{"formula": "Cu2HgSiTe3S", "sg": "No. 8", "xc": "r²SCAN+rVV10", "mean Bader charge on copper atoms [e]": 0.31, "mean Bader charge on mercury atoms [e]": 0.23, "mean Bader charge on silicon atoms [e]": 1.27, "mean Bader charge on tellurium atoms [e]": -0.35, "mean Bader charge on sulfur atoms [e]": -1.09}
{"formula": "Hf2Pd3Zn2", "sg": "No. 12", "xc": "r2SCAN", "mean Bader charge on hafnium atoms [e]": 1.74, "mean Bader charge on palladium atoms [e]": -1.12, "mean Bader charge on zinc atoms [e]": -0.05}
{"formula": "Cu2HfCl6", "sg": "C2/c", "xc": "r²SCAN+rVV10", "mean Bader charge on copper atoms [e]": 0.55, "mean Bader charge on hafnium atoms [e]": 2.45, "mean Bader charge on chlorine atoms [e]": -0.59}
{"formula": "MgNi4O8", "sg": "No. 166", "xc": "r²SCAN+U", "mean Bader charge on magnesium atoms [e]": 1.76, "mean Bader charge on nickel atoms [e]": 1.48, "mean Bader charge on oxygen atoms [e]": -0.96}
{"formula": "AuAs2", "sg": "Pnnm", "xc": "r2SCAN", "mean Bader charge on gold atoms [e]": -0.24, "mean Bader charge on arsenic atoms [e]": 0.12}
{"formula": "CaNi5Si2", "sg": "No. 71", "xc": "r2SCAN", "mean Bader charge on calcium atoms [e]": 1.36, "mean Bader charge on nickel atoms [e]": -0.39, "mean Bader charge on silicon atoms [e]": 0.28}
{"formula": "LaZn2Al2", "sg": "P4/nmm", "xc": "r2SCAN", "mean Bader charge on lanthanum atoms [e]": 1.40, "mean Bader charge on zinc atoms [e]": -1.32, "mean Bader charge on aluminum atoms [e]": 0.61}
{"formula": "Cs6Au4H", "sg": "P4/mnc", "xc": "r2SCAN", "mean Bader charge on cesium atoms [e]": 0.71, "mean Bader charge on gold atoms [e]": -0.87, "mean Bader charge on hydrogen atoms [e]": -0.73}
{"formula": "CoRuRh2", "sg": "P4/mmm", "xc": "r2SCAN", "mean Bader charge on cobalt atoms [e]": 0.36, "mean Bader charge on ruthenium atoms [e]": 0.17, "mean Bader charge on rhodium atoms [e]": -0.26}
{"formula": "C32H16GeI2N8", "sg": "P-1", "xc": "r²SCAN+rVV10", "mean Bader charge on germanium atoms [e]": 2.00, "mean Bader charge on carbon atoms [e]": 0.27, "mean Bader charge on nitrogen atoms [e]": -1.35, "mean Bader charge on hydrogen atoms [e]": 0.07, "mean Bader charge on iodine atoms [e]": -0.46}
{"formula": "LaMgAuIn", "sg": "F-43m", "xc": "r2SCAN", "mean Bader charge on lanthanum atoms [e]": 1.38, "mean Bader charge on magnesium atoms [e]": 1.46, "mean Bader charge on gold atoms [e]": -1.67, "mean Bader charge on indium atoms [e]": -1.17}
{"formula": "AuRhTe2", "sg": "No. 166", "xc": "r²SCAN+rVV10", "mean Bader charge on gold atoms [e]": -0.18, "mean Bader charge on rhodium atoms [e]": -0.12, "mean Bader charge on tellurium atoms [e]": 0.15}